Calculated properties

crystal  symmetry  case  expt.  theory  calculated band gap [eV]
Sr2ZnP2  No. 72  -  -  HSE06  1.45
zinc telluride  No. 160  -  ZnTe (zincblende, F-43m): band gap = 2.28 eV (300 K)  LDA  1.27
Na2MgSnS4  No. 82  -  -  DD-r2SCANH with spin-orbit coupling  4.44
YAlN2  No. 156  (0001) in-plane biaxial strain of -1.5%  -  HSE06@PBE  2.88